Crystal	Space group	Theory	Result
Zn2Ni5La2	No. 166	DFT-r2SCAN	nearest-neighbour spacing d(Ni–Ni) 2.46 angstrom; closest Ni–Zn contact distance 2.53 angstrom; closest La–Ni contact distance 2.90 angstrom
Ca7Sr16Ba6	No. 139	DFT-r2SCAN	closest Sr–Ca contact distance 3.84 angstrom; closest Ba–Sr contact distance 4.52 angstrom
In5Rh2	No. 12	DFT-r2SCAN	closest Rh–In contact distance 2.67 angstrom
CoZnGeO4	No. 63	r²SCAN+U	closest Ge–O contact distance 1.74 angstrom; closest Zn–O contact distance 1.91 angstrom; closest Co–O contact distance 2.06 angstrom
Bi(HSeO3)(SeO3)	Cc	r²SCAN+rVV10	closest H–O contact distance 1.00 angstrom; closest Se–O contact distance 1.68 angstrom; closest Bi–O contact distance 2.19 angstrom
ZnCo2Mn	No. 123	DFT-r2SCAN	closest Mn–Co contact distance 2.45 angstrom; closest Co–Zn contact distance 2.49 angstrom
Sr2AgCuF8	P-1	r²SCAN+U	closest Cu–F contact distance 1.90 angstrom; closest Ag–F contact distance 2.09 angstrom; closest Sr–F contact distance 2.45 angstrom
VCrMnRu	F-43m	DFT-r2SCAN	closest Cr–Mn contact distance 2.60 angstrom; closest V–Cr contact distance 2.60 angstrom; closest V–Ru contact distance 2.60 angstrom
Fe2Zn2OTe3	No. 115	DFT-r2SCAN	closest Zn–O contact distance 2.12 angstrom; closest Fe–Te contact distance 2.60 angstrom
CeNa2Br6	No. 163	r²SCAN+rVV10	closest Ce–Br contact distance 2.79 angstrom; closest Na–Br contact distance 2.94 angstrom
Ti7Rh	Immm	DFT-r2SCAN	closest Ti–Rh contact distance 2.60 angstrom; nearest-neighbour spacing d(Ti–Ti) 2.77 angstrom
Cs2SbI5	No. 107	r²SCAN+rVV10	closest Sb–I contact distance 2.74 angstrom; closest Cs–I contact distance 4.01 angstrom